Crystal, Space group, Theory, Remark, Result, lab value
C18H17N3O, P21, r2SCAN+rVV10, -, distance to the convex hull 168 meV per atom; cohesion energy 5.10 eV/atom; calculated density 1.37 g/cc, -
AgYCaSe3, P21/m, r2SCAN+rVV10, -, distance to the convex hull 36 meV per atom; cohesion energy 4.67 eV/atom; calculated density 5.35 g/cc, -
Zn3TeS2, Cc, r2SCAN meta-GGA, -, distance to the convex hull 42 meV per atom; cohesion energy 2.90 eV/atom; calculated density 4.82 g/cc; heat of formation with spin-orbit effects included -0.799 eV/atom, -
Sr8Au2P, P-1, r2SCAN meta-GGA, -, distance to the convex hull 74 meV per atom; cohesion energy 2.78 eV/atom; calculated density 3.95 g/cc; heat of formation with spin-orbit effects included -0.544 eV/atom, -
double perovskite CaSr2TeO6, -, r2SCAN meta-GGA, -, distance to the convex hull 0.0 meV per atom; cohesion energy 5.12 eV/atom; calculated density 5.23 g/cc; heat of formation with spin-orbit effects included -2.610 eV/atom, -
LiMgInO3, Imm2, r2SCAN meta-GGA, -, distance to the convex hull 14 meV per atom; cohesion energy 4.65 eV/atom; calculated density 5.25 g/cc, -
V2FeO4, I41/a, r2SCAN+U, -, distance to the convex hull 0.0 meV per atom; calculated density 4.83 g/cc, "V2FeO4 (spinel, Fd-3m): density = 4.89 g/cm³ (X-ray density)"
PuMnKTe3, P21/m, r2SCAN+rVV10, -, distance to the convex hull 10 meV per atom; cohesion energy 3.75 eV/atom; calculated density 5.66 g/cc; heat of formation with spin-orbit effects included -1.127 eV/atom, -
Cs3AsCl6, P21/c, r2SCAN+rVV10, -, distance to the convex hull 64 meV per atom; cohesion energy 3.09 eV/atom; calculated density 3.25 g/cc, -
K3Mg2HgF9, P-3m1, r2SCAN meta-GGA, -, distance to the convex hull 24 meV per atom; cohesion energy 4.04 eV/atom; calculated density 4.16 g/cc; heat of formation with spin-orbit effects included -3.082 eV/atom, -
Sr4PS2Cl, I4/mmm, r2SCAN+rVV10, -, distance to the convex hull 9 meV per atom; cohesion energy 4.58 eV/atom; calculated density 3.56 g/cc, -
Cu4Y4Tl2S9, C2/m, r2SCAN meta-GGA, -, distance to the convex hull 1 meV per atom; cohesion energy 4.76 eV/atom; calculated density 5.34 g/cc; heat of formation with spin-orbit effects included -1.439 eV/atom, -
CaSnI4, C2/m, r2SCAN+rVV10, -, distance to the convex hull 0.0 meV per atom; cohesion energy 3.10 eV/atom; calculated density 4.55 g/cc; heat of formation with spin-orbit effects included -1.166 eV/atom, -
NaCo3(HAsO4)2(AsO4), C2/c, r2SCAN+U, -, distance to the convex hull 0.0 meV per atom; calculated density 4.41 g/cc, -
BaP2TeS8, R-3, r2SCAN meta-GGA, -, distance to the convex hull 85 meV per atom; cohesion energy 3.45 eV/atom; calculated density 3.41 g/cc; heat of formation with spin-orbit effects included -0.557 eV/atom, -
AgSbSiO5, Pnna, r2SCAN meta-GGA, -, distance to the convex hull 30 meV per atom; cohesion energy 4.86 eV/atom; calculated density 5.21 g/cc; heat of formation with spin-orbit effects included -1.815 eV/atom, -
BaRbPTe4, P21/m, r2SCAN+rVV10, -, distance to the convex hull 70 meV per atom; cohesion energy 3.24 eV/atom; calculated density 4.72 g/cc; heat of formation with spin-orbit effects included -0.866 eV/atom, -
Cs3CdH5, I4/mcm, r2SCAN meta-GGA, -, distance to the convex hull 0.0 meV per atom; cohesion energy 1.91 eV/atom; calculated density 3.85 g/cc, -
C15H5BBr6F2N2, C2/c, r2SCAN+rVV10, -, distance to the convex hull 280 meV per atom; cohesion energy 5.13 eV/atom; calculated density 2.60 g/cc, -
BiRbFr2Br6, P21/c, r2SCAN+rVV10, -, distance to the convex hull 25 meV per atom; calculated density 4.82 g/cc; heat of formation with spin-orbit effects included -1.522 eV/atom, -
SrGe7P12, R-3, r2SCAN meta-GGA, -, distance to the convex hull 0.0 meV per atom; cohesion energy 3.66 eV/atom; calculated density 3.74 g/cc, -
Nb2CaO4, Pbcm, r2SCAN meta-GGA, -, distance to the convex hull 0.0 meV per atom; cohesion energy 6.69 eV/atom; calculated density 5.47 g/cc, -
SmCa3Sb3, Cc, r2SCAN+rVV10, 4f levels left out, distance to the convex hull 0.0 meV per atom; calculated density 5.05 g/cc; heat of formation with spin-orbit effects included -1.300 eV/atom, -
I-copper(I) tetrathiomolybdate, I-42m, r2SCAN+rVV10, -, distance to the convex hull 69 meV per atom; cohesion energy 4.32 eV/atom; calculated density 4.02 g/cc, -
gadolinium calcium oxyborate, Cm, r2SCAN meta-GGA, -, distance to the convex hull 0.0 meV per atom; cohesion energy 6.51 eV/atom; calculated density 3.76 g/cc, "density = 3.736 g/cm³ (single crystal, calculated from X-ray cell)"
CoGeF6, R-3, r2SCAN+U, -, distance to the convex hull 0.0 meV per atom; calculated density 4.29 g/cc, -
C13H9BrN4, Cc, r2SCAN+rVV10, -, distance to the convex hull 318 meV per atom; cohesion energy 5.17 eV/atom; calculated density 1.73 g/cc, -
NaK3Cs2Cl6, C2/m, r2SCAN+rVV10, -, distance to the convex hull 58 meV per atom; cohesion energy 3.33 eV/atom; calculated density 2.62 g/cc, -
YbTe2, P4/nmm, r2SCAN+rVV10, -, distance to the convex hull 46 meV per atom; cohesion energy 3.66 eV/atom; calculated density 8.18 g/cc; heat of formation with spin-orbit effects included -1.248 eV/atom, -
barium nitridoborate, P212121, r2SCAN meta-GGA, -, distance to the convex hull 0.0 meV per atom; cohesion energy 5.41 eV/atom; calculated density 4.66 g/cc, -
C8H8Cd2N16, P21/c, r2SCAN+rVV10, -, distance to the convex hull 162 meV per atom; cohesion energy 4.69 eV/atom; calculated density 2.47 g/cc, -
NbCa2Na3O6, Fddd, r2SCAN meta-GGA, -, distance to the convex hull 0.0 meV per atom; cohesion energy 5.28 eV/atom; calculated density 3.69 g/cc, -